First-principles data

| formula | symmetry | system | method | remark | result | experiment |
|---|---|---|---|---|---|---|
| MnOZr₃ | Pm3̄m | -2% [110] uniaxial strain | CHGNet 0.3.0 (machine-learned potential) | - | strain energy per atom 2.041 meV/atom; uniaxial stress (+ tensile, − compressive) -1.863 GPa | - |
| MgNi₃Sn₃ | R3̄ | - | DFT-r2SCAN | - | color coordinate L* 79; CIELAB red-green coordinate a* -5; b* value 9; chroma (C*ab) 10 | - |
| Hf₃AlN(001) [Cmcm]/InGaP₂(112) [P4̄m2] [zincblende (110)] stack | - | - | r2SCAN+rVV10 | this method failed a lab check: work of separation | ideal work of separation 2.20 J/m^2 | - |
| zinc chloride | - | 2D form, in-plane strain: -0.75%, biaxial | PET-OMAD-S (machine-learned potential) | - | lowest optical phonon frequency at Γ (imaginary shown as negative) 121.6 cm-1 | - |
| PmCoH6 | R-3m | - | r2SCAN shifted to the HSE06 gap | - | refractive index at 589 nm (E ⊥ c) 2.53; n (E ∥ c, λ = 589 nm) 2.60 | - |
| aluminum silicon oxynitride glass (Si/(Al+Si) = 0.31, N/(N+O) = 0.32) | - | - | r2SCAN+rVV10 | a learned potential made the glass | specific heat capacity in the harmonic approximation at 100 K 0.210 kJ/(kg K); specific heat capacity in the harmonic approximation at 150 K 0.377 kJ/(kg K); specific heat capacity in the harmonic approximation at 200 K 0.527 kJ/(kg K); specific heat capacity in the harmonic approximation at 250 K 0.654 kJ/(kg K); specific heat capacity in the harmonic approximation at room temperature 0.757 kJ/(kg K); specific heat capacity in the harmonic approximation at 400 K 0.903 kJ/(kg K) | - |
| Ga₄Nb₅ | P6₃/mcm | - | DFT-r2SCAN | - | bulk modulus B 171 GPa | - |
| Fm-3m NaBr(100) on P4/nmm PrOBr(001) | - | - | r2SCAN+rVV10 | - | ideal work of separation 0.357 J/m^2; minimum interfacial distance 2.91 Å; interface dipole potential step ΔV -0.304 eV | - |
| KNbO₃/PbHfO₃ heterojunction grown on KNbO₃(001) | - | - | a dielectric-dependent hybrid with spin–orbit coupling | this method failed a lab check: barrier for electrons | conduction band offset of the second layer with respect to the first layer 0.872 eV | - |
| CaF₈LiU | I4̄ | - | r2SCAN+U | - | mass per unit volume 4.86 g/cm3; energy relative to competing phases 56 meV/atom | - |
| BaAgP(101̄2) [P6₃/mmc]/ScNiSb(110) [F4̄3m] stack | - | - | r2SCAN+rVV10 | - | ideal work of separation 1.72 J/m^2; minimum interfacial distance 2.30 Å; interface dipole potential step ΔV -1.29 eV | - |
| Ir₃V (101̄0) | P6₃/mmc | 9.4 Å thick | vdW-DF-cx | - | electronic DOS in a window of about ±0.2 eV centered on the Fermi energy 0.769 states/eV per atom | - |
| high tridymite (silica) | - | - | DFT-HSE06 | - | a 5.231 Å; c 8.537 Å; mass per unit volume 1.973 g/cm3; average nearest-neighbor distance ⟨dNN⟩ 1.601 Å; shortest O–neighbor distance in the first coordination shell 1.601 Å; longest O bond length in the first coordination shell 1.601 Å | a = 5, c = 8.26 Å (α-tridymite (hexagonal), high-temperature hexagonal form), density 2.2 g/cm³ (high tridymite, high-temperature form) |
| C₁₆H₂₀NiO₁₀ | P1̄ | - | r2SCAN+rVV10 | - | 24 component of the elastic stiffness tensor in Voigt notation 2.2 GPa; 25 component of the elastic stiffness tensor in Voigt notation 0.3 GPa; 26 component of the elastic stiffness tensor in Voigt notation -6.9 GPa; 34 component of the elastic stiffness tensor in Voigt notation 0.7 GPa; 35 component of the elastic stiffness tensor in Voigt notation 30.7 GPa; 36 component of the elastic stiffness tensor in Voigt notation -1.6 GPa | - |
| NiNpO₆Y | P3̄1c | - | r2SCAN+U | - | average partial charge on yttrium by Bader partitioning 2.33 e; average partial charge on nickel by Bader partitioning 1.35 e; average partial charge on neptunium by Bader partitioning 2.94 e; average partial charge on oxygen by Bader partitioning -1.10 e | - |
| ordered Sr₀.₅Ca₀.₅S | R3̄m | (101̄0) biaxial strain, ε = +3% | DFT-PBEsol | - | atomic volume 25.4 Å³ per atom | - |
| Ag₂Al₈Cu₃ (110) | Cmmm | 20.5 Å thick | optB86b-vdW | doubtful: it includes the strain energy of another functional's geometry | surface formation energy 1.15 J/m^2 | - |
| GaMn₂V (111) | Fm3̄m | terminated by a half layer of Mn, with Ga beneath | DFT-r2SCAN | - | work function φ 3.68 eV | - |
| La₂Li₂O₁₀Ti₃ | I4/mmm | mobile electrons | HSE06 with spin–orbit coupling | - | peak relaxation-time-normalized power factor at 600 K with S at least 100 μV K⁻¹ in absolute value 8.6 ×10¹⁰ W/(m K² s); peak relaxation-time-normalized power factor at 900 K with S at least 100 μV K⁻¹ in absolute value 13 ×10¹⁰ W/(m K² s) | - |
| ordered Hf₀.₅Zr₀.₅O₂ | Pc | (Al_Zr + Sc_Hf) complex, ordered arrangement of the alloy atoms | DFT-HSE06 | Al_Zr–Sc_Hf can rearrange into a lower defect | binding energy Eb (energy cost of separating the pair) for EF = Ev + Eg/2 -0.07 eV; binding energy Eb (energy cost of separating the pair) for n-type limit, EF = Ec -0.07 eV | - |
| scandium(III) selenide | C2/m | self-trapped electron polaron | DFT-r2SCAN | no self-trapped carrier was found | self-trapping energy 0.00 eV | - |
| rubidium 2-thiobarbiturate | C2/m | at T = 300 K | DFT-r2SCAN | - | Λ_median of heat-carrying phonons 3.2 nm; κ-weighted median phonon speed 1.8 km/s; median τph (heat carriers) 1.9 ps | - |
| AlPdTi₄ | P4/mmm | - | DFT-r2SCAN | - | 3d orbital population per Ti atom (occupied states) 2.9; occupied Ti 3d band center relative to the Fermi level -1.51 eV; 4d orbital population per Pd atom (occupied states) 9.2; occupied Pd 4d band center relative to the Fermi level -4.04 eV; 3p orbital population per Al atom (occupied states) 2.5; occupied Al 3p band center relative to the Fermi level -2.89 eV | - |
| CoFeMn₂ | Amm2 | (001) biaxial strain, ε = -0.5% | DFT-r2SCAN | - | a 3.823 Å; cell length b 2.410 Å; c 17.56 Å; mass per unit volume 9.222 g/cm3; average nearest-neighbor distance ⟨dNN⟩ 2.334 Å; shortest Co–neighbor distance in the first coordination shell 2.324 Å | - |